Computed values

Formula	Space group	Method	Result
Sc6Al2O	Fm-3m	DFT (r2SCAN)	volume of the unit cell (Z = 4) 688.1 Å³; volume per atom 19.11 Å³
InS	C2/m	PBE+D3(BJ)	conventional cell volume 184.2 Å³; number of atoms in the cell 8
PbZr	Cmcm	OFR2	unit cell volume (Z = 4) 194.2 Å³
GaNaS$_2$	I-42d	DFT-PBEsol	conventional cell volume 360.3 Å³; number of atoms in the cell 16
Mn$_2$SrPN$_2$	P2$_1$	DFT (r2SCAN)	unit cell volume 212.2 Å³; number of formula units Z 2
Ca2LaIr	Cmcm	HSE03	cell volume 513.4 Å³; number of formula units Z 4
Li$_4$O$_3$H$_3$Cl	P2$_1$/m	r2SCAN+rVV10	unit-cell volume (Z = 2) 236.1 Å³; volume per atom 10.73 Å³
NiLiF$_3$	P1	r2SCAN+rVV10	unit cell volume 198.4 Å³; number of atoms in the cell 20
Pd$_2$ZrP$_2$	I4/mmm	DFT (r2SCAN)	unit-cell volume (Z = 2) 154.1 Å³; volume per atom 15.41 Å³
face-centered cubic Au	-	LAK	unit-cell volume 76.95 Å³; number of atoms in the cell 4
SnHgNa$_2$S$_4$	I-4	DFT (r2SCAN)	volume of the conventional unit cell (Z = 2) 431.4 Å³
MnNiLi$_2$O$_4$	I-4m2	r2SCAN+U	cell volume 135.4 Å³; number of atoms in the cell 16
ZnCdSr$_2$O$_2$Se$_2$	P3m1	DFT (r2SCAN)	cell volume 175.0 Å³; number of atoms in the cell 8
Au$_5$Rb	P6/mmm	DFT (LDA)	volume of the conventional unit cell 126.0 Å³; number of atoms in the cell 6; volume per atom 21.01 Å³
Cr$_{16}$Bi$_2$PbAg$_4$CaO$_{56}$	I4	DFT (r2SCAN)	unit cell volume (160 atoms) 2307 Å³
alpha-PbF2	Pnma	HSE06+D3	unit cell volume (Z = 4) 190.2 Å³